Computed values

CsScUSe5 [No. 63] was studied in r2SCAN+rVV10, where its maximum integrated spin magnetization within an atomic sphere equals 1.97 Bohr magnetons. Bi2O2(TeO3) [No. 39] was studied in r2SCAN and r2SCAN+rVV10 (remark: signs depend on the cell's orientation), where its r13 (ionic) equals 2.38 pm/V, its r42 (ionic) equals 2.68 pm/V, its r51 (ionic) equals 1.15 pm/V, its r33 (ionic) equals 0.53 pm/V and its r23 (ionic) equals 0.86 pm/V. TlAgCuBr3 [P21/m] was studied in r2SCAN+rVV10, where its electric field gradient V_zz at Tl equals -5.22 ×10²¹ V/m², its asymmetry parameter of the electric field gradient at Tl equals 0.77, its electric field gradient V_zz at Ag equals 1.30 ×10²¹ V/m², its asymmetry parameter of the electric field gradient at Ag equals 0.23, its electric field gradient V_zz at Cu equals -1.24 ×10²¹ V/m² and its asymmetry parameter of the electric field gradient at Cu equals 0.01. Sb3O4I [No. 123] was studied in DFT (r2SCAN), where its average electron effective mass equals 0.22 m₀. Within DFT (r2SCAN), CaFeN [P4/mmm] is found to have a net magnetization of 0.00 μ_B/atom. Within DFT (r2SCAN), CsK2TlCl4 [No. 10] (+0.5% biaxial strain in the (010) plane) is found to have a cell volume per atom of 34.6 Å³ per atom. amorphous Ge40Te37S23 was studied in r2SCAN+rVV10 (remark: a learned potential made the glass; this method failed its lab check; its conductivities tend to be low), where its k_AF (T = 300 K) equals 0.158 W m⁻¹ K⁻¹ and its thermal diffusivity a (T = 300 K) equals 0.119 mm²/s. Ba4SeS3 [P2/m] (at 600 K) was studied in r2SCAN+rVV10, where its cubic anharmonic force as a percentage of the harmonic force at classical thermal displacements equals 27, its Γ_4ph as a percentage of Γ_total for heat-carrying phonons equals 11 and its coherence contribution to lattice thermal conductivity in percent equals 9. Within DFT-PBEsol, a neutral gallium vacancy defect (VGa) in La2Ir3Ga [No. 166] (24-atom cell) is found to have a density of electronic states g(E) within roughly 0.4 eV on either side of the Fermi level of 0.582 states/eV per atom. Ca9Y3Co4O24 [No. 1] was studied in r2SCAN+U shifted to the HSE06 gap, where its calculated excess of the optical onset over the energy gap equals 0.00 eV, its direct optical absorption onset E_onset at 10 μm⁻¹ equals 1.78 eV, its direct absorption coefficient at 589 nm equals 27 per μm and its η_max of an ideal 0.5 μm thick solar cell (direct transitions only) equals 32.9 %. Within DFT (r2SCAN), Ag5Au3S4 [No. 1] is found to have a distance to the convex hull of 28 meV atom⁻¹, an E_coh of 3.15 eV/atom, a mass density of 8.30 g/cm³ and a SOC-corrected formation energy of -0.106 eV/atom. Ba2Au4Zn3Ga [No. 115] was studied in DFT-PBEsol, where its cell volume per atom equals 22.0 Å³ per atom. Within hybrid DFT (HSE06), an aluminum-on-tin substitution (AlSn) in MgBeSn2As4 [No. 82] (site 2d at 0 0.5 0.75) is found to have a (0/-1) CTL above the VBM of 0.04 eV and a (0/-1) CTL below the CBM of 1.23 eV. Within DFT (r2SCAN), Cr3Mn2N [No. 76] is found to have an average partial charge on chromium by Bader partitioning of 0.67 e, an average partial charge on manganese by Bader partitioning of -0.20 e and an average partial charge on nitrogen by Bader partitioning of -1.61 e. Within DFT (r2SCAN), Y2SnC [No. 166] is found to have an average partial charge on yttrium by Bader partitioning of 1.73 e, an average partial charge on tin by Bader partitioning of -1.15 e and an average partial charge on carbon by Bader partitioning of -2.31 e. Within DFT-PBEsol, SrBa2Zn2Ga2 [No. 166] is found to have a lowest zone-center optical phonon frequency (negative if imaginary) of 34.96 cm⁻¹, a phonon-limited in-plane resistivity ρ_ab at 300 K of 82.03 micro-ohm cm, an e-ph resistivity at 300 K (I ∥ c) of 174.4 micro-ohm cm, a dimensionless electron–phonon coupling λ_el-ph of 0.449 and a conduction-electron mean free path at 300 K of 3.620 nm. Pu3TeCl7 [No. 156] was studied in r2SCAN+rVV10, where its average electron effective mass equals 30.00 m₀. Within DFT (r2SCAN), CsBaTeF [No. 129] is found to have a cell volume per atom of 34.5 Å³ per atom. Within HSE06+SOC, hole transport in ordered W0.875Mo0.125Se2 [No. 187] is found to have a thermoelectric power at 900 K and a carrier density of 1e+18 cm⁻³ of 654 uV/K, a thermoelectric power at 900 K and a carrier density of 1e+19 cm⁻³ of 457 uV/K, a thermoelectric power at 900 K and a carrier density of 1e+20 cm⁻³ of 263 uV/K and a thermoelectric power at 900 K and a carrier density of 1e+21 cm⁻³ of 91 uV/K. Within hybrid DFT (HSE06), BaAuScTe3 [No. 11] is found to have a calculated direct band gap of 0.84 eV, a calculated band gap with SOC of 0.54 eV and a calculated smallest direct gap including spin–orbit coupling (SOC) of 0.70 eV. CuGa2O4 [P4122] was studied in DFT (r2SCAN), where its distance to the convex hull equals 41 meV atom⁻¹, its E_coh equals 4.66 eV/atom and its mass density equals 6.19 g/cm³. In experiments on CuGa2O4 (spinel, Fd-3m), the density is 6.17 g/cm³ (X-ray density). B19 VPt was studied in PET-OMAD-S (machine-learned potential), where its bulk modulus equals 248 GPa. Li2CuSb [F-43m] was studied in DFT (r2SCAN), where its K/G equals 1.45, its longitudinal sound velocity equals 4.55 km/s, its transverse sound velocity equals 2.73 km/s, its mean sound speed equals 3.02 km/s, its T_Debye equals 360 K and its minimum lattice thermal conductivity equals 0.89 W m⁻¹ K⁻¹. Fe2NiCu [No. 47] was studied in DFT (r2SCAN), where its Re(ε) at 633 nm equals -5.8 and its ε_2 at 633 nm equals 22. Within phonons alone in r2SCAN, at 300 K, Cu3Ga [P63/mmc] is found to have an electronic mean free path ℓ at T = 300 K calculated with r²SCAN of 17.0 nm. A calcium vacancy defect (VCa) in Ca2SnO4 [No. 55] was studied in r2SCAN with HSE06 band edges (remark: further charges may be stable), where its number of unpaired electrons in the +2 charge state equals 2, its number of unpaired electrons in the -1 charge state equals 1 and its number of unpaired electrons in the -2 charge state equals 0.00. A chromium-on-aluminum substitution (CrAl) in Cu2Al2Se3S [No. 5] was studied in the study of a defect (r2SCAN, against HSE06's band edges), where its defect formation energy for a midgap Fermi level, minimized over the allowed atomic chemical potentials equals 0.99 eV. Within r2SCAN+U, La2NiGaO6 [P21/c] is found to have an n-type DOS effective mass of 2.4 m₀, an effective density of states at the conduction band edge at 300 K of 9.2e+19 per cm³, an energy separation to the next conduction band of the same spin of 0.00 eV, a separation between the spin-up and spin-down conduction band minima of 1.55 eV, an effective mass of a hole (m*_h) of 1.0 m₀ and a hole density-of-states effective mass of 0.82 m₀. Within HSE06+D3, O [No. 63] is found to have a calculated smallest direct gap of 2.274 eV. Within DFT (r2SCAN), Cs2EuO2 [No. 2] is found to have an enthalpy of formation of -1.93 eV/atom. ScCoSi2 [No. 62] was studied in DFT (r2SCAN), where its Sc-3d N(E_F) per eV per Sc atom equals 0.28, its Co-3d N(E_F) per eV per Co atom equals 0.24 and its Si-3p N(E_F) per eV per Si atom equals 0.089. Within DFT (r2SCAN), Ti2NiGe2 [No. 12] is found to have a G of 73.8 GPa, a modulus of elasticity in tension of 191 GPa, a ν of 0.29, a mass density of 6.75 g/cm³ and a bulk modulus of elasticity of 153 GPa.